{"formula": "strontium molybdate", "sg": "P2₁/c, no. 14", "case": "La_{Sr}, at the defect's most favorable μ limit", "xc": "r²SCAN with HSE06 band edges", "remark": "further charges may be stable", "energy of defect formation with the Fermi level at the gap centre [eV]": -0.97}
{"formula": "Ca₃MgO₄", "sg": "Cmmm, no. 65", "case": "Al_{Mg}, at the defect's most favorable μ limit", "xc": "r²SCAN with HSE06 band edges", "energy of defect formation with the Fermi level at the gap centre [eV]": -0.18}
{"formula": "Hf3ZrS8", "sg": "R-3m", "case": "Hf vacancy, in the growth that favours it most", "xc": "r²SCAN+rVV10 with HSE06 band edges", "energy of defect formation with the Fermi level at the gap centre [eV]": 3.63}
{"formula": "LaV₃O₉", "sg": "P2₁/m, no. 11", "case": "Hᵢ, at the defect's most favorable μ limit", "xc": "r²SCAN with HSE06 band edges", "energy of defect formation with the Fermi level at the gap centre [eV]": -0.04}
{"formula": "RbTiO(PO4)", "sg": "Pna21", "case": "Ta on Ti's site, site 4a at 0.13 0.5 0.57, in the growth that favours it most", "xc": "r²SCAN with HSE06 band edges", "remark": "further charges may be stable; Its formation energy is below zero at every Fermi level, so either the crystal takes up this defect in bulk, or a competing phase that would limit it isn't listed", "energy of defect formation with the Fermi level at the gap centre [eV]": -1.68}
{"formula": "CuNb13O33", "sg": "C2/m", "case": "interstitial Cu, in the growth that favours it most", "xc": "r²SCAN with HSE06 band edges", "remark": "further charges may be stable; By its imaginary polar vibration the perfect crystal would distort at 0 K, and these numbers are for the undistorted form", "energy of defect formation with the Fermi level at the gap centre [eV]": -0.44}
{"formula": "chalcopyrite CdSiSb₂", "case": "Si_{Sb}, at the defect's most favorable μ limit", "xc": "r²SCAN+rVV10 with HSE06 band edges", "energy of defect formation with the Fermi level at the gap centre [eV]": 0.48}
{"formula": "MgBeSe₂", "sg": "I4̄2d, no. 122", "case": "V_{Be}, at the defect's most favorable μ limit", "xc": "r²SCAN with HSE06 band edges", "energy of defect formation with the Fermi level at the gap centre [eV]": 1.12}
{"formula": "La₃Cu₃Sb₄", "sg": "I4̄3d, no. 220", "case": "Tb_{La}, at the defect's most favorable μ limit", "xc": "r²SCAN with HSE06 band edges", "energy of defect formation with the Fermi level at the gap centre [eV]": 0.18}
{"formula": "LaGaOS₂", "sg": "Pbcm, no. 57", "case": "Hᵢ, at the defect's most favorable μ limit", "xc": "r²SCAN with HSE06 band edges", "energy of defect formation with the Fermi level at the gap centre [eV]": 1.76}
{"formula": "kyawthuite (bismuth antimonate)", "case": "N_{O}, Wyckoff position 8f (0.19, 0.46, 0.68), at the chemical potential limit most favorable to the defect", "xc": "r²SCAN with HSE06 band edges", "energy of defect formation with the Fermi level at the gap centre [eV]": 3.22}
{"formula": "rocksaline MgMoN₂", "case": "V_{Mo}, at the defect's most favorable μ limit", "xc": "r²SCAN with HSE06 band edges", "remark": "further charges may be stable", "energy of defect formation with the Fermi level at the gap centre [eV]": 4.88}
{"formula": "silver thioarsenate", "sg": "Pmn2₁, no. 31", "case": "V_{S}, 2a site (0, 0.1, 0.61), most favorable growth conditions for the defect", "xc": "r²SCAN with HSE06 band edges", "remark": "further charges may be stable", "energy of defect formation with the Fermi level at the gap centre [eV]": 0.61}
{"formula": "K₂LiGaF₆", "sg": "Fm3̄m, no. 225", "case": "Hᵢ, at the defect's most favorable μ limit", "xc": "r²SCAN with HSE06 band edges", "energy of defect formation with the Fermi level at the gap centre [eV]": 1.48}
{"formula": "K2Ca6Si4O15", "sg": "P2/c", "case": "interstitial O, in the growth that favours it most", "xc": "r²SCAN with HSE06 band edges", "energy of defect formation with the Fermi level at the gap centre [eV]": 1.35}
{"formula": "AgCu₂PSe₄", "sg": "I4̄2m, no. 121", "case": "As_{Se}, at the defect's most favorable μ limit", "xc": "r²SCAN with HSE06 band edges", "energy of defect formation with the Fermi level at the gap centre [eV]": 1.02}
{"formula": "Ba₃SrSb₂O₉", "sg": "P1̄, no. 2", "case": "Hᵢ, at the defect's most favorable μ limit", "xc": "r²SCAN with HSE06 band edges", "energy of defect formation with the Fermi level at the gap centre [eV]": 0.38}
{"formula": "Dy2OS2", "sg": "P21/c", "case": "V on Dy's site, site 4e at 0.08 0.14 0.32, in the growth that favours it most", "xc": "r²SCAN with HSE06 band edges", "energy of defect formation with the Fermi level at the gap centre [eV]": 1.36}
{"formula": "BiTaO4", "sg": "Pnna", "case": "Bi vacancy, in the growth that favours it most", "xc": "r²SCAN with HSE06 band edges", "energy of defect formation with the Fermi level at the gap centre [eV]": 1.66}
{"formula": "GeAsSe", "sg": "Pnna", "case": "interstitial H, in the growth that favours it most", "xc": "r²SCAN+rVV10 with HSE06 band edges", "energy of defect formation with the Fermi level at the gap centre [eV]": 1.38}
{"formula": "CuInGeSe4", "sg": "I-4", "case": "Cu vacancy, in the growth that favours it most", "xc": "r²SCAN+rVV10 with HSE06 band edges", "energy of defect formation with the Fermi level at the gap centre [eV]": 0.02}
{"formula": "GaAl₂N₃", "sg": "Cc, no. 9", "case": "V_{N}, 4a site (0.37, 0.41, 0.12), most favorable growth conditions for the defect", "xc": "r²SCAN with HSE06 band edges", "energy of defect formation with the Fermi level at the gap centre [eV]": 2.43}
{"formula": "CdZn₄Te₄Se", "sg": "Imm2, no. 44", "case": "Al_{Zn}, Wyckoff position 4d (0, 0.4, 0.03), growth conditions most favorable for the defect", "xc": "r²SCAN+rVV10 with HSE06 band edges", "energy of defect formation with the Fermi level at the gap centre [eV]": 0.25}
{"formula": "Rb₂YScTe₄", "sg": "P2/m, no. 10", "case": "Zr_{Y}, at the defect's most favorable μ limit", "xc": "r²SCAN+rVV10 with HSE06 band edges", "energy of defect formation with the Fermi level at the gap centre [eV]": -0.04}
{"formula": "LiMg₂RuH₇", "sg": "P6₃/mmc, no. 194", "case": "Al_{Mg}, reservoirs: phases into which the host would decompose", "xc": "r²SCAN with HSE06 band edges", "energy of defect formation with the Fermi level at the gap centre [eV]": 1.21}
{"formula": "silicon carbide", "sg": "P3m1, no. 156", "case": "B_{Si}, 1b site at fractional coordinates 1/3, 2/3, 0.2, optimal growth conditions for forming this defect", "xc": "r²SCAN with HSE06 band edges", "remark": "further charges may be stable", "energy of defect formation with the Fermi level at the gap centre [eV]": 1.61}
{"formula": "niobium trisulfide-I", "sg": "P1̄, no. 2", "case": "Br_{S}, Wyckoff position 2i (0.04, 0.13, 0.84), at the chemical potential limit that most favours the defect", "xc": "r²SCAN+rVV10 with HSE06 band edges", "energy of defect formation with the Fermi level at the gap centre [eV]": 1.64}
{"formula": "2H-copper scandium oxide", "case": "Oᵢ, at the defect's most favorable μ limit", "xc": "r²SCAN with HSE06 band edges", "energy of defect formation with the Fermi level at the gap centre [eV]": 0.81}
{"formula": "Y₄Ti₃GeO₁₄", "sg": "R3̄m, no. 166", "case": "F_{O}, 18h site at (0.14, 0.86, 0.69), under the most favorable growth conditions for the defect", "xc": "r²SCAN with HSE06 band edges", "remark": "further charges may be stable", "energy of defect formation with the Fermi level at the gap centre [eV]": -0.48}
{"formula": "PdSe", "sg": "P42/mbc", "case": "O on Se's site, site 8g at 0.4 0.9 0.25, in the growth that favours it most", "xc": "r²SCAN with HSE06 band edges", "energy of defect formation with the Fermi level at the gap centre [eV]": 0.85}
{"formula": "NaY(PO₄)F", "sg": "C2/m, no. 12", "case": "Na_{Y}, at the defect's most favorable μ limit", "xc": "r²SCAN with HSE06 band edges", "remark": "further charges may be stable", "energy of defect formation with the Fermi level at the gap centre [eV]": -0.61}
{"formula": "orthorhombic BTO", "case": "V_{Ba}, at the defect's most favorable μ limit", "xc": "r²SCAN with HSE06 band edges", "remark": "By its imaginary polar vibration the perfect crystal would distort at 0 K, and these numbers are for the undistorted form", "energy of defect formation with the Fermi level at the gap centre [eV]": 1.75}